RhMnEuGe2 (space group No. 119); r²SCAN; mean net atomic charge of Eu from Bader analysis 1.37 e; mean net atomic charge of Mn from Bader analysis 0.60 e; mean net atomic charge of Rh from Bader analysis -0.78 e; mean net atomic charge of Ge from Bader analysis -0.59 e